{"formula": "Y2PdAu", "sg": "#225", "xc": "GGA-PBE", "theoretical bandgap energy [eV]": 0.00}
{"formula": "SiRuGe", "sg": "#129", "xc": "PET-MAD-S 1.6 (machine-learned potential)", "lowest optical phonon frequency at Γ (imaginary shown as negative) [cm^-1]": 102.6}
{"formula": "LiCaCu2P2", "sg": "#164", "xc": "r²SCAN", "K_0 [GPa]": 84}
{"formula": "PbSb2O6", "sg": "#162", "case": "at p = 6 GPa", "xc": "GGA-PBEsol", "lowest optical phonon frequency at Γ (imaginary shown as negative) [cm^-1]": 91.62, "Tr(κ_L)/3 at 300 K [W/m·K]": 7.788, "basal-plane (⊥ c) lattice thermal conductivity at T = 300 K [W/m·K]": 8.926, "κ_L along the c axis at 300 K [W/m·K]": 5.513, "direction-averaged lattice contribution to the thermal conductivity at 300 K with every element isotopically pure [W/m·K]": 7.817}
{"formula": "AlAs", "case": "+1.5% [001] uniaxial strain", "xc": "DFT-LDA", "lowest optical phonon frequency at Γ (imaginary shown as negative) [cm^-1]": 359.5}
{"formula": "L12 YIn3", "case": "(001) biaxial strain, ε = +1%", "xc": "DFT-LDA", "density of states within about 0.2 eV of the Fermi energy [states/eV per atom]": 0.439, "Fermi-surface average of v_F [10⁵ m/s]": 7.407, "strain energy [meV per atom]": 1.969, "average in-plane stress (tensile positive) [GPa]": 1.221}
{"formula": "BPO4", "sg": "#13", "xc": "HSE", "theoretical bandgap energy [eV]": 9.29}
{"formula": "tetragonal ZrO2", "case": "(110) biaxial strain, ε = -1.2%", "xc": "mBJ", "remark": "doubtful", "reciprocal of the direction-averaged inverse hole effective mass [m0]": 1.508}
{"formula": "Zn2NF", "sg": "I41/amd", "xc": "HSE", "theoretical bandgap energy [eV]": 1.66, "measured": "Zn2NF (phase not stated): band gap = 2.8 eV"}
{"formula": "NaClO4", "sg": "I41/a", "xc": "HSE", "theoretical smallest valence-to-conduction band separation at the same k-point [eV]": 7.62, "density ρ [g/cc]": 2.54, "measured": "NaClO4 (phase not stated): density = 2.499 g/cm³ (orthorhombic)"}
{"formula": "CaMnInO4", "sg": "#5", "xc": "r²SCAN+U+rVV10", "maximum local magnetic moment [μB]": 3.31, "μ_0M_s [T]": 0.00, "energy by which FM order is favored over the best competing order [meV per magnetic atom]": -4}
{"formula": "Cs2HfSe3", "sg": "Cmcm", "xc": "the Bethe-Salpeter equation (on r²SCAN's bands)", "BSE-calculated electron–hole binding energy of the lowest-lying spin-singlet exciton [eV]": 0.564, "energy of the first bright exciton relative to the lowest singlet exciton [meV]": 0.000, "total oscillator strength f_tot of the first bright exciton [per nm³]": 1.01, "lowest bright exciton oscillator strength for optimally polarised light [per nm³]": 3.0, "E(S_1) − E(T_1) [meV]": 75.8}
{"formula": "CaCd3O4", "sg": "Pm-3m", "xc": "GGA-PBEsol", "shear modulus (VRH average) [GPa]": 58.48, "VRH Young's modulus [GPa]": 153.5, "maximum zone-centre phonon frequency ω_max of the modelled cell [cm^-1]": 390.1, "mixing energy relative to CdO and CaO in the Fm-3m structure [meV per atom]": -14.49, "Poisson's ratio (Hill)": 0.313, "polycrystalline longitudinal sound velocity [km/s]": 5.550}
{"formula": "MoP2", "sg": "#36", "xc": "r²SCAN", "V/N [Å³ per atom]": 14.8}
{"formula": "Cs3KF4", "sg": "Pm-3m", "xc": "PET-OMAD-S (machine-learned potential)", "V/N [Å³ per atom]": 24.8}
{"formula": "VOsSb", "sg": "F-43m", "xc": "r²SCAN+rVV10", "V/N [Å³ per atom]": 18.2}